Computed values

Within r²SCAN with HSE06 band edges, Zn vacancy in Zn4O(AsO4)2 (P21/c) (site 4e at 0.29 0.74 0.96, in the growth that favours it most) is found to have an energy of formation for net charge +3 with the electron chemical potential at the VBM of 2.41 eV, an energy of formation for net charge +2 with the electron chemical potential at the VBM of 2.86 eV, an energy of formation for net charge +1 with the electron chemical potential at the VBM of 4.26 eV, an energy of formation for net charge 0 with the electron chemical potential at the VBM of 4.17 eV, an energy of formation for net charge -1 with the electron chemical potential at the VBM of 5.03 eV and an energy of formation for net charge -2 with the electron chemical potential at the VBM of 6.68 eV.